At the r²SCAN+rVV10 level, LiSe3Sn2 in C2/c, #15 shows a conventional cell volume of 570.0 Å³ and a number of atoms in the cell of 24.
At the r²SCAN+rVV10 level, SrTe in Cmcm shows a conventional cell volume (8 atoms) of 284.0 Å³.
At the r²SCAN+rVV10 level, AuGaS2 in R-3m shows a conventional cell volume (hexagonal axes, Z = 3) of 238.1 Å³.
At the MACE-MPA-0 (machine-learned potential) level, Cu2S2Se2SiZn in Fmm2, #42 shows a conventional cell volume of 644.0 Å³ and a number of atoms in the cell of 32.
According to PET-MAD-S 1.6 (machine-learned potential), F2HIn in C2/m, #12 has a conventional cell volume (8 atoms) of 149.4 Å³ and a volume per atom of 18.68 Å³.
According to DFT (r2SCAN), ScRh4Ga3 in R-3m has a conventional cell volume (hexagonal axes, 24 atoms) of 339.5 Å³.
According to r²SCAN+U+rVV10, Cu2NiO6Te in I212121, #24 has a conventional cell volume (80 atoms) of 863.2 Å³ and a volume per atom of 10.79 Å³.
According to hybrid DFT (HSE06), Cd3PbSe2Te2 in Cm, #8 has a conventional cell volume of 537.2 Å³, a number of atoms in the cell of 16 and a volume per atom of 33.57 Å³.